Simulation summary

crystal	symmetry	case	theory	remark	result
LaPd4Cu	P-6m2	-	r²SCAN	-	DOS at EF 0.45 per eV per atom
VSbSe	C2/m	-	r2SCAN+rVV10	-	average net Bader charge per V atom 1.16 e; average net Bader charge per Sb atom -0.32 e; average net Bader charge per Se atom -0.84 e
PbCo2(HPO3)3	Cm	-	r2SCAN+U	-	H–P nearest-neighbor distance 1.39 Å; P–O nearest-neighbor distance 1.53 Å; Co–O nearest-neighbor distance 2.04 Å; Pb–O nearest-neighbor distance 2.48 Å
Mg2CdZnO4	I-42m	Li on Cd's site	r2SCAN with HSE06 band edges	further charges may be stable	no. of unpaired electrons for defect charge 0 1; no. of unpaired electrons for defect charge -1 0.00
Mg4Pt5Al	P4/mmm	-	r²SCAN	-	⟨V_Bader⟩(Mg) 5.2 Å^3; ⟨V_Bader⟩(Pt) 25.5 Å^3; ⟨V_Bader⟩(Al) 4.5 Å^3
Sr5W2N7	P-1	-	r²SCAN	-	stiffness matrix element C11 137 GPa; stiffness matrix element C12 47.7 GPa; stiffness matrix element C13 52.0 GPa; stiffness matrix element C22 131 GPa; stiffness matrix element C23 48.7 GPa; stiffness matrix element C33 129 GPa
Zr8C4ON3	R-3m	-	r²SCAN	-	stiffness matrix element C11 463 GPa; stiffness matrix element C12 125 GPa; stiffness matrix element C13 135 GPa; stiffness matrix element C33 435 GPa; stiffness matrix element C44 174 GPa; stiffness matrix element C14 -14.6 GPa
Co5Pt4	I4/mmm	-	r2SCAN + spin-orbit coupling	-	magneto-crystalline anisotropy energy density K_MCA 6.96 MJ/m³; MCA energy 1.0 meV per magnetic atom; magnetocrystalline anisotropy field μ₀H_A 16 T; magnetic hardness parameter √(K/(μ₀M_s²)) 2.67; theoretical maximum energy product 244 kJ/m³; spin magnetization 1.11 T
FeNi4Pd	C2/m	-	r²SCAN	metallic, and in good metals electrons carry most of the heat	B/G 2.25; vl 5.85 km/s; transverse sound velocity 3.09 km/s; average speed of sound 3.45 km/s; Debye temperature θD 455 K; minimum lattice thermal conductivity κ_min 1.3 W/(m K)
Li2CrO3	C2/c	-	r2SCAN+U	-	net magnetic moment μ 0.00 μ_B/atom
InAl2TiO6	R32	-	r2SCAN+U	-	formation energy from the elements -2.96 eV atom⁻¹
Mg8Rh2Ga	C2/m	-	r²SCAN	-	reflectivity for light of wavelength 450 nm 64 %; reflectivity for light of wavelength 550 nm 67 %; reflectivity for light of wavelength 633 nm 66 %; reflectivity for light of wavelength 650 nm 66 %
In5S4	Pa-3	-	r²SCAN	-	r²SCAN energy gap without spin-orbit interaction 0.38 eV
Cs3ScU2Se6	C2/m	-	r2SCAN+rVV10	-	4p-projected electron count per Se site in the occupied bands 4.8; EF-referenced center of mass of the occupied Se 4p partial DOS -3.41 eV
Cu2CdGeSeS3	Cm	p-type transport	r2SCAN + spin-orbit coupling	The undoped crystal's own electrons and holes change the coefficient by 10 μV/K or more up to 10¹⁸ per cm³ at 600 K and up to 10¹⁹ at 900 K, and the second set's often at heavier doping and lower temperature too. Those values, of which some even have their sign reversed, hang on the gap, and on giving electrons and holes the same relaxation time. r2SCAN usually makes a gap too narrow. HSE06 gives these bands a gap of 1.40 eV	thermopower at room temperature for a doping level of 1e+18 cm⁻³ 601 uV/K; thermopower at room temperature for a doping level of 1e+19 cm⁻³ 404 uV/K; thermopower at room temperature for a doping level of 1e+20 cm⁻³ 217 uV/K; thermopower at room temperature for a doping level of 1e+21 cm⁻³ 75 uV/K
K4Au2PBi	Amm2	+2% uniaxial strain along [100]	HSE	-	calculated smallest direct gap 1.554 eV; E_strained − E_unstrained 0.774 meV/atom; longitudinal stress in uniaxial tension (+) or compression (−) 0.219 GPa
ilmenite-type zinc metatitanate	R-3	-	r²SCAN	-	dω/dP of the highest-frequency phonon 3.8 cm-1/GPa; Grüneisen parameter of the highest-frequency mode 1.02; minimum mode Grüneisen parameter for frequencies at or above 50 cm-1 0.77; B 191 GPa
(0001) Sn3Se4 surface	R-3m	-	r2SCAN+rVV10	-	surface energy σ 0.17 J m⁻²
Na2Ag3Cl8	C2/m	-	HSE	-	calculated bandgap energy 0.22 eV
NpIn3	Pm-3m	-	r²SCAN	-	lowest plasmon frequency 12.40 eV; localized surface plasmon resonance quality factor −ε1/ε2 at 633 nm 0.42; fraction of incident sunlight absorbed by an opaque specimen 34 %; visible light transmittance of a 10 nm film 19 %; avg. Im ε_inter for λ from 800 to 2500 nm 43
Ta3GeSi5	C2	(001) surface, 6.6 Å film	GGA-PBEsol	-	surface energy σ 2.60 J m⁻²
Si9C7	P3m1	-	r2SCAN+rVV10	-	unit cell dimension a 2.819 Å; average distance from each atom to its closest neighbor 1.885 Å; shortest C–neighbor distance in the first coordination shell 1.540 Å; largest C–ligand distance in the first coordination shell 1.910 Å
F-43m AlP(110) on Cmcm CaSO4(001)	-	-	r2SCAN+rVV10 with HSE06 band edges	-	valence band offset Ev(AlP) − Ev(CaSO4) 3.56 eV; conduction band offset Ec(AlP) − Ec(CaSO4) -2.39 eV
AuSn2Sb2	Pbam	-	r2SCAN+rVV10	-	imaginary dielectric function ε2 (interband only) at 0.5 eV 124; imaginary dielectric function ε2 (interband only) at 0.75 eV 81; imaginary dielectric function ε2 (interband only) at 1 eV 62; imaginary dielectric function ε2 (interband only) at 1.25 eV 46; imaginary dielectric function ε2 (interband only) at 1.5 eV 38; imaginary dielectric function ε2 (interband only) at 2 eV 28